crystal; space group; method; remark; result
Fe3Co2Pt7; P-4m2; MACE-MPA-0 (machine-learned potential); -; unit cell volume (Z = 1) 171.1 Å³
Sr2PbO4; Pbam; MACE-MPA-0 (machine-learned potential); -; "unit cell volume 225.7 Å³; number of formula units Z 2"
NaCmNb4O12; I4/mmm; r2SCAN; -; "unit cell volume 484.6 Å³; number of atoms in the cell 36; volume per atom 13.46 Å³"
Sr3Pd4As4; Pmmm; r2SCAN; -; "unit cell volume 238.4 Å³; number of formula units Z 1"
TlAgAlF5; Imm2; rev-vdW-DF2; doubtful; "unit cell volume (Z = 2) 293.0 Å³; volume per atom 18.31 Å³"
Ta2TiV2N5; P3m1; HSE06; -; "unit cell volume (Z = 1) 95.55 Å³; volume per atom 9.555 Å³"
SbTeI; Pnma; r2SCAN; -; unit cell volume (Z = 4) 452.0 Å³
Sn7Ge2Si5; R3m; PET-OMAD-S (machine-learned potential); -; "unit cell volume (hexagonal axes) 1145 Å³; number of formula units Z 3"